Formula & Symmetry & Method & Result \\
\hline
monoclinic Sr₃RhPd & No. 14 & DFT-r2SCAN & volume of the unit cell 626.4 Å³; number of formula units Z 4 \\
Mo$_{2}$TiWS$_{8}$ & Imm2 & rev-vdW-DF2 & volume of the unit cell 433.1 Å³; number of formula units Z 2 \\
DyVO4 & Cmc21 & DFT-r2SCAN & volume of the unit cell 274.6 Å³; number of atoms in the cell 24 \\
MnSc$_{2}$GeO$_{6}$ & R3 & DFT-PBEsol & volume of the unit cell (hexagonal axes) 329.0 Å³; number of atoms in the cell 30 \\
PtNiSn2 & P4mm & DFT-PBEsol & volume of the unit cell 71.17 Å³; number of atoms in the cell 4 \\
ordered Zr$_{0.5}$Ti$_{0.5}$As & P6$_{3}$mc & DFT-r2SCAN & volume of the unit cell (8 atoms) 151.0 Å³ \\
Ga2AlN3 & Cm & DFT-PBEsol & volume of the unit cell (24 atoms) 265.5 Å³; volume per atom 11.06 Å³ \\
GaIn$_{2}$C & P2$_{1}$/c & DFT-r2SCAN & volume of the unit cell (32 atoms) 691.2 Å³; volume per atom 21.60 Å³ \\
ScTiLa$_{2}$O$_{6}$ & P4/mmm & SevenNet-0 (machine-learned potential) & volume of the unit cell (Z = 1) 129.5 Å³; volume per atom 12.95 Å³ \\
Sn$_{2}$Ag$_{2}$Ca$_{3}$Sb$_{4}$ & P-3m1 & r²SCAN+rVV10 & volume of the unit cell (Z = 1) 322.4 Å³ \\
RuMnAs & P-62m & DFT-PBEsol & volume of the unit cell (9 atoms) 128.2 Å³; volume per atom 14.25 Å³ \\
rutile FeO$_{2}$ & - & DFT-r2SCAN & volume of the unit cell 59.10 Å³; number of formula units Z 2 \\